Computed values

r2SCAN+rVV10 predicts that trigonal PdTe₂(0001) on top of rhombohedral RbErS₂(0001) has a shortest interfacial contact distance of 3.81 Å and an interfacial dipole of 3.13 eV.
r2SCAN gives YRu₂Si₂ (space group I4/mmm) a Drude plasma frequency in the a direction of 4.2 eV and a ħω_p,c of 5.5 eV.
r2SCAN+rVV10 gives GaZr2Te4 (space group P2/m) an ε2^inter(3 eV) of 8.0 and an ε2^inter(5 eV) of 9.8.
r2SCAN+rVV10 predicts that cubic NaF(100) on top of tetragonal KAlF₄(001) has a work of separation per unit area of 0.194 J m-2, a shortest interfacial contact distance of 2.83 Å and an interfacial dipole of 0.624 eV.
r2SCAN gives SrTa₄O₁₁ (space group P6₃22) a largest component of the Pockels tensor of 0.84 pm/V, a (n³r)_max of 8.85 pm/V and a maximum electro-optic figure of merit n³r/ε (ε along the field) of 0.25 pm/V.
PBEsol+SOC predicts that Fe₂Co₃Sn (space group P-3m1) (on the lattice of Fe2Co3Ge) has an electronic density of states near the Fermi level (within about 0.2 eV) of 1.172 states/eV per atom, a maximum local spin moment of 2.719 μB and a maximum absolute m_orb over all atomic sites of 0.062 μB.
the study of adsorption in HSE06 (starting from r2SCAN's structures) gives the (0001) facet of CaZr₈Mo₄Sn₃B₂₀ (space group P-3m1) a HSE06 adsorption energy of H of 0.57 eV, a HSE06 adsorption energy of CO of -0.42 eV and a ΔE_ads(H) − ΔE_ads(CO) (HSE06) of 0.99 eV.
r2SCAN gives Rh₄Zn₂SnSi (space group P4/mmm) a Rh 4d PDOS at EF (states/eV/Rh atom) of 0.35, a Zn 3d PDOS at EF (states/eV/Zn atom) of 0.009, a Sn 5s PDOS at EF (states/eV/Sn atom) of 0.027, a Sn 5p PDOS at EF (states/eV/Sn atom) of 0.22 and a Si 3p PDOS at EF (states/eV/Si atom) of 0.17.
r2SCAN+rVV10 predicts that LiHgPaCl₆ (space group P-31c) has a dE_g/dP of -340 meV/GPa, a calculated band gap volume deformation potential of 2.03 eV, a calculated V(∂Eg^dir/∂V) of 2.03 eV and a bulk modulus (K) of 6.0 GPa.
r2SCAN predicts that Cu2FeSe4 (space group Imma) has a maximum sphere-projected spin moment of 3.12 μB, a mean spin splitting ⟨ΔEs⟩ of the filled bands (topmost 1 eV) of 0.063 eV, an avg. spin splitting (CBM to CBM + 1 eV) of 0.051 eV and an energy difference E_non-AM − EAM between the most stable non-altermagnetic and altermagnetic orders of 15 meV per magnetic atom.
HSE06+D3 predicts that AgHS (space group Aem2) (-1.5% biaxial strain in the (100) plane) has a calculated smallest direct gap of 3.543 eV, a strain energy of 0.255 meV/atom and an average of the two in-plane principal stresses (tension taken as positive) of -0.205 GPa.
r2SCAN predicts that Hf₂ZrNi₂Pt₂As₄ (space group Pm) (remark: metallic, and in good metals electrons carry most of the heat) has a Pugh's ratio B/G of 2.35, a longitudinal speed of sound of 4.44 km s⁻¹, a transverse sound velocity of 2.31 km s⁻¹, a vm of 2.59 km s⁻¹, a T_Debye of 300 K and a minimal lattice thermal conductivity (k_min) of 0.76 W/m·K.
r2SCAN+rVV10 gives Ti₂MoHg (space group Fm-3m) a mass density of 9.79 g/cm^3, a ΔE vs. competing phases of 125 meV/atom, an atomisation energy per atom of 4.22 eV per atom and an electronic density of states at the Fermi level N(EF) of 0.82 per eV per atom.
PBEsol predicts that TaNbN2 (space group P-6m2) has a cell volume per atom of 10.6 Å3/atom.
r2SCAN gives the (100) facet of MgAg₂Zn (space group Fm-3m) (terminated by half a layer of Ag over MgZn) a surface energy of 1.18 J m-2.
RPBE gives the (111) surface of IrIn3 (space group P42/mnm) a surface energy of 0.49 J m-2.
optB88-vdW gives Nb₂CSTe (space group P3m1) a cell volume per atom of 18.1 Å3/atom.
r2SCAN predicts that AgSnGaF₆ (space group P312) (-1% biaxial strain in the (11-20) plane) has a lattice parameter along the a axis of 5.682 Å, a c of 4.787 Å, a mass density of 5.017 g/cm^3, an average nearest-neighbor distance ⟨dNN⟩ of 2.005 Å, a minimum first-shell coordination distance d_min of Ga of 1.886 Å and a largest Ga–ligand distance in the first coordination shell of 1.926 Å.
HSE06 gives Ca₂AgNi₂V₃O₁₂ (space group I4₁/acd) a calculated energy band gap of 3.56 eV.
r2SCAN+rVV10 predicts that Be2TeSe (space group I-42d) has a rigidity modulus of 49 GPa and a Young's modulus of 120 GPa.
PBEsol+D3 gives K4AgCl5 (space group R-3m) a formation energy per atom of -1.99 eV per atom.
r2SCAN with HSE06 band edges predicts that a native S interstitial (Sᵢ) in Cu₃PSe₃S (space group Cm) (in the growth that favours it most) (remark: further charges may be stable) has a ΔEf(q = +2) with the Fermi energy at the VBM of 2.74 eV, a ΔEf(q = 0) with the Fermi energy at the VBM of 2.24 eV, a ΔEf(q = -1) with the Fermi energy at the VBM of 3.61 eV and a ΔEf(q = -2) with the Fermi energy at the VBM of 4.98 eV.
r2SCAN gives MgCd₂Hg₂Te₅ (space group C2/m) a lattice parameter along the a axis of 14.26 Å, a cell length b of 4.247 Å, a c of 10.51 Å, a mass density of 7.601 g/cm^3, an average nearest-neighbor distance ⟨dNN⟩ of 2.983 Å and a cell angle beta (conventional cell) of 117.8 °.
r2SCAN gives Ti2AuSn (space group I4/mmm) a ρλ product along the least favorable axis of 123 ×10⁻¹⁶ Ω m².